Crystal  Symmetry  Theory  Result
HfNi₂Si₂  I4/mmm  GGA-PBEsol  cell volume V (Z = 2) 132.3 Å³
Na₂PbHgF₈  P2/m  r²SCAN  cell volume V (12 atoms) 185.9 Å³
Zn₅TeSe₄  I-4m2  r2SCAN+rVV10  cell volume V 470.2 Å³; number of formula units Z 2
MgNi₅As₄  P4₂mc  r2SCAN+rVV10  cell volume V 558.0 Å³; number of atoms in the cell 40
Pr₂NBr₂F  Ibam  optB86b-vdW  cell volume V 510.7 Å³; number of formula units Z 4
vacancy-ordered double perovskite Cs2WCl6  Fm-3m  MACE-MPA-0 (machine-learned potential)  cell volume V 1215 Å³; number of formula units Z 4
ZnI₃  C2  r2SCANh  cell volume V (Z = 4) 683.4 Å³
Rb₂KAcF₈  I-4m2  r²SCAN  cell volume V (24 atoms) 476.2 Å³; volume per atom 19.84 Å³
Nb₃AlC₂  P6₃/mmc  SevenNet-l3i5 (machine-learned potential)  cell volume V 164.1 Å³; number of formula units Z 2
SrAl₂C₂  P-3m1  PET-OMAD-S (machine-learned potential)  cell volume V (5 atoms) 69.73 Å³
HfNbCN  R3m  GAM  cell volume V (hexagonal axes) 137.7 Å³; number of atoms in the cell 12
Rb₃TaF₈  P6₃mc  r²SCAN  cell volume V (24 atoms) 414.5 Å³
AlN  F-43m  LAK  cell volume V (8 atoms) 84.03 Å³
LaScNiCu  Amm2  PET-OMat-S (machine-learned potential)  cell volume V 164.4 Å³; number of formula units Z 2
T′-lanthanum copper oxide  -  HSE  cell volume V 200.2 Å³; number of formula units Z 2; volume per atom 14.30 Å³
Cs₂AuAs  Cmcm  r²SCAN  cell volume V (Z = 4) 593.3 Å³